DFT results

crystal & space group & theory & density-of-states mass of conduction electrons [m0] & effective conduction band density of states (300 K) [cm⁻³] & ΔE to next CB (same spin) [eV] & hole effective mass [m0] & hole DOS mass m$_{dh}$ [m0] & valence-band effective DOS at 300 K [cm⁻³] \\
\hline
ZnCoCr$_{4}$O$_{8}$ & F$\bar{4}$3m & r²SCAN+U & 1.8 & 5.9e+19 & 0.26 & 10 & 8.0 & 5.7e+20 \\